tetragonal Ti6FeRh [I4/mmm] was studied in r2SCAN, where its Ti-3d N(E_F) per eV per Ti atom equals 1.17, its Fe-3d N(E_F) per eV per Fe atom equals 0.58 and its Rh-4d N(E_F) per eV per Rh atom equals 0.29. rhombohedral ZnAl3 [R-3m] was studied in r2SCAN, where its Zn-3d N(E_F) per eV per Zn atom equals 0.012 and its Al-3p N(E_F) per eV per Al atom equals 0.26. Within r2SCAN, hexagonal Sr2Pd3Zn [P63/mmc] is found to have a Sr-4d N(E_F) per eV per Sr atom of 0.51, a Pd-4d N(E_F) per eV per Pd atom of 0.13 and a Zn-3d N(E_F) per eV per Zn atom of 0.006. Within r2SCAN, Ca2SbO2Se2 [C2/m] is found to have a Ca-3d N(E_F) per eV per Ca atom of 0.063, a Sb-5s N(E_F) per eV per Sb atom of 0.38, a Sb-5p N(E_F) per eV per Sb atom of 0.030, an O-2p N(E_F) per eV per O atom of 0.14 and a Se-4p N(E_F) per eV per Se atom of 0.24. Within r²SCAN+rVV10, Ba6AsTe2Cl3 [C2/m] is found to have a Ba-5d N(E_F) per eV per Ba atom of 0.65, an As-4s N(E_F) per eV per As atom of 0.001, an As-4p N(E_F) per eV per As atom of 0.052, a Te-5s N(E_F) per eV per Te atom of 0.001, a Te-5p N(E_F) per eV per Te atom of 0.034 and a Cl-3p N(E_F) per eV per Cl atom of 0.024. Within r2SCAN, orthorhombic La4SnCSb [Cmcm] is found to have a Sb-5p N(E_F) per eV per Sb atom of 0.061. Ti2Ta4Al3C3 [C2/c] was studied in r2SCAN, where its Ti-3d N(E_F) per eV per Ti atom equals 0.59, its Ta-5d N(E_F) per eV per Ta atom equals 0.48, its Al-3p N(E_F) per eV per Al atom equals 0.12 and its C-2p N(E_F) per eV per C atom equals 0.060. Within r2SCAN, CrPd6Cu2 [C2/m] is found to have a Cr-3d N(E_F) per eV per Cr atom of 1.23, a Pd-4d N(E_F) per eV per Pd atom of 0.93 and a Cu-3d N(E_F) per eV per Cu atom of 0.23. Within r²SCAN+U, orthorhombic CoRh2TeO8 [Cmmm] is found to have a Co-3d N(E_F) per eV per Co atom of 0.087, a Rh-4d N(E_F) per eV per Rh atom of 0.12, a Te-5s N(E_F) per eV per Te atom of 0.001, a Te-5p N(E_F) per eV per Te atom of 0.001 and an O-2p N(E_F) per eV per O atom of 0.033. cubic CuCr2Se4 [Fd-3m] was studied in r2SCAN, where its Cu-3d N(E_F) per eV per Cu atom equals 0.31, its Cr-3d N(E_F) per eV per Cr atom equals 0.22 and its Se-4p N(E_F) per eV per Se atom equals 0.38. Within r2SCAN, monoclinic TiNb2C3 [C2/m] is found to have a Ti-3d N(E_F) per eV per Ti atom of 0.39, a Nb-4d N(E_F) per eV per Nb atom of 0.46 and a C-2p N(E_F) per eV per C atom of 0.16. Mn2Co2NiRhAl2 [P-4m2] was studied in r2SCAN, where its Mn-3d N(E_F) per eV per Mn atom equals 0.35, its Co-3d N(E_F) per eV per Co atom equals 0.30, its Ni-3d N(E_F) per eV per Ni atom equals 0.13, its Rh-4d N(E_F) per eV per Rh atom equals 0.33 and its Al-3p N(E_F) per eV per Al atom equals 0.17. tetragonal Sr2Ni3IrAs4 [P-4m2] was studied in r2SCAN, where its Sr-4d N(E_F) per eV per Sr atom equals 0.36, its Ni-3d N(E_F) per eV per Ni atom equals 0.58, its Ir-5d N(E_F) per eV per Ir atom equals 0.95, its As-4s N(E_F) per eV per As atom equals 0.057 and its As-4p N(E_F) per eV per As atom equals 0.42. ScRh2Zn [P4/mmm] was studied in r2SCAN, where its Sc-3d N(E_F) per eV per Sc atom equals 0.22, its Rh-4d N(E_F) per eV per Rh atom equals 0.39 and its Zn-3d N(E_F) per eV per Zn atom equals 0.011. orthorhombic Fe5Rh [Cmmm] was studied in r2SCAN, where its Fe-3d N(E_F) per eV per Fe atom equals 0.44 and its Rh-4d N(E_F) per eV per Rh atom equals 0.21. monoclinic Ca2YHfBi4 [P2/m] was studied in r²SCAN+rVV10, where its Ca-3d N(E_F) per eV per Ca atom equals 0.14, its Y-4d N(E_F) per eV per Y atom equals 0.19, its Hf-5d N(E_F) per eV per Hf atom equals 0.20, its Bi-6s N(E_F) per eV per Bi atom equals 0.003 and its Bi-6p N(E_F) per eV per Bi atom equals 0.37. Within r²SCAN+rVV10, monoclinic tantalum trisulfide [C2/m] is found to have a Ta-5d N(E_F) per eV per Ta atom of 0.25 and a S-3p N(E_F) per eV per S atom of 0.041. orthorhombic CuSnAs2 [Pmn21] was studied in r2SCAN, where its Cu-3d N(E_F) per eV per Cu atom equals 0.34, its Sn-5s N(E_F) per eV per Sn atom equals 0.035, its Sn-5p N(E_F) per eV per Sn atom equals 0.13, its As-4s N(E_F) per eV per As atom equals 0.034 and its As-4p N(E_F) per eV per As atom equals 0.55. AgSc6S4 [Cmcm] was studied in r2SCAN, where its Ag-4d N(E_F) per eV per Ag atom equals 0.078, its Sc-3d N(E_F) per eV per Sc atom equals 0.83 and its S-3p N(E_F) per eV per S atom equals 0.059. tetragonal CaYIn6 [P4/mmm] was studied in r2SCAN, where its Ca-3d N(E_F) per eV per Ca atom equals 0.41, its Y-4d N(E_F) per eV per Y atom equals 0.73, its In-5s N(E_F) per eV per In atom equals 0.12 and its In-5p N(E_F) per eV per In atom equals 0.32. TaMo3BeB3 [Amm2] was studied in r2SCAN, where its Ta-5d N(E_F) per eV per Ta atom equals 0.41, its Mo-4d N(E_F) per eV per Mo atom equals 0.82 and its B-2p N(E_F) per eV per B atom equals 0.094. La2Ag2GeSi [P-6m2] was studied in r2SCAN, where its La-5d N(E_F) per eV per La atom equals 0.25, its La-4f N(E_F) per eV per La atom equals 0.019, its Ag-4d N(E_F) per eV per Ag atom equals 0.029, its Ge-4s N(E_F) per eV per Ge atom equals 0.003, its Ge-4p N(E_F) per eV per Ge atom equals 0.066 and its Si-3p N(E_F) per eV per Si atom equals 0.063. hexagonal Y4SnGeN2 [P-6m2] was studied in r2SCAN, where its Y-4d N(E_F) per eV per Y atom equals 0.40, its Sn-5s N(E_F) per eV per Sn atom equals 0.014, its Sn-5p N(E_F) per eV per Sn atom equals 0.18, its Ge-4s N(E_F) per eV per Ge atom equals 0.008, its Ge-4p N(E_F) per eV per Ge atom equals 0.22 and its N-2p N(E_F) per eV per N atom equals 0.020. Within r2SCAN, monoclinic La3RuPt [P21/c] is found to have a La-5d N(E_F) per eV per La atom of 0.89, a La-4f N(E_F) per eV per La atom of 0.081, a Ru-4d N(E_F) per eV per Ru atom of 0.33 and a Pt-5d N(E_F) per eV per Pt atom of 0.11.